Q: What does PET-MAD-S 1.6+D3(BJ) (machine-learned potential) give for monoclinic Bi2Te3 (C2, No. 5)?
A: The volume of the conventional unit cell (Z = 2) is 355.9 Å³.

Q: What does GFN1-xTB (tight binding) give for GeC7 (P-43m)?
A: The unit cell volume is 57.07 Å³, the number of formula units Z is 1 and the volume per atom is 7.133 Å³.

Task: estimate the DFT (r2SCAN) result for tetragonal NiNb2O6 (P4_2/mnm, No. 136).
Answer: unit cell volume (Z = 2) 202.7 Å³ and volume per atom 11.26 Å³

Task: estimate the DFT (r2SCAN) result for orthorhombic LaCoRu (Imma, No. 74).
Answer: conventional cell volume (Z = 4) 219.0 Å³

Q: What does SCAN give for Ca2SeTe (R3m)?
A: The unit-cell volume (hexagonal axes) is 472.0 Å³ and the number of formula units Z is 3.

Q: What does r2SCAN+SOC give for orthorhombic Cs2PtCl3F3 (Fmm2, No. 42)?
A: The volume of the conventional unit cell (36 atoms) is 945.2 Å³ and the volume per atom is 26.26 Å³.

Q: What does PBE+D3(BJ) give for wurtzite GaSb (P63mc)?
A: The unit cell volume (Z = 2) is 115.1 Å³.

Q: What does revPBE give for cubic CaTiO3 (Pm-3m)?
A: The unit cell volume (5 atoms) is 59.65 Å³.

Q: What does DFT (r2SCAN) give for hexagonal LaNiIn (P-62m, No. 189)?
A: The conventional cell volume (9 atoms) is 201.2 Å³ and the volume per atom is 22.35 Å³.

Task: estimate the r2SCAN+rVV10 result for Rb2Li2PaS4 (C2/m).
Answer: volume of the unit cell 443.3 Å³ and number of formula units Z 2

Q: What does revTPSS give for Ti2SiO6 (P-31m)?
A: The unit cell volume is 83.93 Å³ and the number of formula units Z is 1.

Task: estimate the hybrid DFT (HSE06) result for tetragonal Mo2Ge (P4/nmm, No. 129).
Answer: cell volume V 92.32 Å³ and number of atoms in the cell 6

Task: estimate the DFT-PBEsol result for hexagonal GdNi5 (P6/mmm, No. 191).
Answer: unit cell volume 78.67 Å³, number of atoms in the cell 6 and volume per atom 13.11 Å³

Q: What does PET-OMAD-S (machine-learned potential) give for trigonal CaZn2As2 (P-3m1, No. 164)?
A: The unit cell volume is 101.8 Å³ and the number of formula units Z is 1.

Task: estimate the DFT-PBEsol result for trigonal HfTi2SnC4 (P3m1, No. 156).
Answer: unit cell volume 112.8 Å³ and number of formula units Z 1

Task: estimate the DFT (LDA) result for rhombohedral Ag6Al (R-3, No. 148).
Answer: unit cell volume (hexagonal axes, 21 atoms) 334.9 Å³ and volume per atom 15.95 Å³

Q: What does PBEsol+U give for α-ThSi2-type LaSi2?
A: The volume of the unit cell (Z = 4) is 252.4 Å³.

Task: estimate the DFT (r2SCAN) result for rhombohedral TiV3C3 (R3m, No. 160).
Answer: volume of the conventional unit cell (hexagonal axes) 214.9 Å³ and number of formula units Z 3

Task: estimate the HISS result for orthorhombic CdGePBi (I2_12_12_1, No. 24).
Answer: cell volume (16 atoms) 436.4 Å³

Task: estimate the DFT (r2SCAN) result for cubic PdZn7 (Fm-3m, No. 225).
Answer: unit-cell volume 444.9 Å³ and number of formula units Z 4

Task: estimate the DFT (r2SCAN) result for orthorhombic Ti2PtNiSi2 (Pmn2_1, No. 31).
Answer: volume of the unit cell (12 atoms) 167.1 Å³

Task: estimate the SCAN result for orthorhombic ScAl3C3 (Pnma, No. 62).
Answer: cell volume 322.3 Å³, number of atoms in the cell 28 and volume per atom 11.51 Å³

Q: What does rigid-ion Morse (force field) give for monoclinic Sr4SiGeO8 (Pc, No. 7)?
A: The cell volume V is 422.9 Å³, the number of formula units Z is 2 and the volume per atom is 15.10 Å³.

Q: What does r2SCAN+U+rVV10 give for monoclinic TlMnICl2 (P2_1/m, No. 11)?
A: The cell volume V is 316.5 Å³ and the number of atoms in the cell is 10.